Simulation summary

TaRh3(0001) surface (P63/mmc), film thickness 6.6 Å | r²SCAN | average nearest-neighbor distance: 2.647 Å | slab thickness between the outermost nuclei: 4.354 Å | min. internuclear distance: 2.613 Å
Ti3Sn (Pmmn), uniaxial [001] strain of +2%, laterally clamped | r²SCAN | average nearest-neighbor distance: 2.843 Å | smallest first-neighbour distance of tin: 2.856 Å | longest Sn bond length in the first coordination shell: 3.122 Å
BaAuO2 (P63/mmc), sheared by +1.12% between the [0001] and [11-20] axes | r²SCAN | average nearest-neighbor distance: 2.102 Å | smallest first-neighbour distance of gold: 1.911 Å | longest Au bond length in the first coordination shell: 1.911 Å
Ca5Pb3 (P63/mcm), (10-11) surface, 7.8 Å film | r²SCAN | average nearest-neighbor distance: 3.196 Å | slab thickness between the outermost nuclei: 7.503 Å | min. internuclear distance: 3.038 Å
Pd8AuSn2(0 0 1) surface (C2/m), film thickness 12.1 Å | r²SCAN | average nearest-neighbor distance: 2.703 Å | slab thickness between the outermost nuclei: 11.26 Å | min. internuclear distance: 2.668 Å
SrCoNi2(11-20) surface (R-3m), film thickness 6.0 Å | PBEsol | average nearest-neighbor distance: 2.433 Å | slab thickness between the outermost nuclei: 4.209 Å | min. internuclear distance: 2.273 Å
BaAgSbSe3 (P21/m), (010) surface, 4.2 Å film | PBEsol | average nearest-neighbor distance: 2.658 Å | slab thickness between the outermost nuclei: 2.692 Å | min. internuclear distance: 2.549 Å
Zr2N2O(0 0 1) surface (C2/m), film thickness 12.2 Å | HSE06 | average nearest-neighbor distance: 2.042 Å | slab thickness between the outermost nuclei: 10.80 Å | min. internuclear distance: 1.901 Å
Sb4As2TeS3 (Cm), uniaxial [010] strain of +1.6%, laterally clamped | HSE06+D3 | average nearest-neighbor distance: 2.501 Å | smallest first-neighbour distance of antimony: 2.412 Å | longest Sb bond length in the first coordination shell: 2.823 Å
Sc4ZrNi5 (P4/mmm), sheared by +1.5% between the [001] and [100] axes | r²SCAN | average nearest-neighbor distance: 2.710 Å | smallest first-neighbour distance of zirconium: 2.692 Å | longest Zr bond length in the first coordination shell: 2.716 Å
Ca4In2O (I41/amd), (110) surface, 8.6 Å film | r²SCAN | average nearest-neighbor distance: 2.541 Å | slab thickness between the outermost nuclei: 7.598 Å | min. internuclear distance: 2.216 Å
CaSe3 (Aea2), with the lattice vectors of CaS3 | r²SCAN | average nearest-neighbor distance: 2.481 Å | mean distance between the Se site and its first-shell neighbors: 2.339 Å
zirconium disulfide (ZrS2) (Fd-3m), with the lattice vectors of TiS2 | r²SCAN | average nearest-neighbor distance: 2.507 Å | mean Zr-site bond distance (CN = 6): 2.507 Å
La3Zn2Sn2(1 0 0) surface (Immm), film thickness 8.9 Å | r²SCAN | average nearest-neighbor distance: 2.888 Å | slab thickness between the outermost nuclei: 6.889 Å | min. internuclear distance: 2.404 Å
Ti5Ta (P-62m), +2.4% uniaxial strain along [0001], other dimensions held | r²SCAN | average nearest-neighbor distance: 2.916 Å | smallest first-neighbour distance of tantalum: 2.931 Å | longest Ta bond length in the first coordination shell: 2.932 Å
Y2InS (R-3m), with the lattice vectors of Sc2InS | r²SCAN | average nearest-neighbor distance: 2.708 Å | mean Y-site bond distance (CN = 3): 2.610 Å
InGaB2N4 (I-42m), uniaxial [001] strain of +1.6%, laterally clamped | r²SCAN | average nearest-neighbor distance: 1.759 Å | smallest first-neighbour distance of boron: 1.673 Å | longest B bond length in the first coordination shell: 1.673 Å
Mg5CdO6 (P-3m1), on the lattice of Mg5ZnO6 | r²SCAN | average nearest-neighbor distance: 2.089 Å | mean Cd-site bond distance (CN = 6): 2.276 Å
T′-La2CuO4 (I4/mmm), -2.25% biaxial strain in the (100) plane, other dimensions held | r²SCAN | average nearest-neighbor distance: 2.180 Å | smallest first-neighbour distance of lanthanum: 2.341 Å | longest La bond length in the first coordination shell: 2.349 Å
LaH2Br (R-3m), sheared by +0.75% between the [11-20] and [0001] axes | HSE06+D3 | average nearest-neighbor distance: 2.524 Å | smallest first-neighbour distance of hydrogen: 2.334 Å | longest H bond length in the first coordination shell: 2.692 Å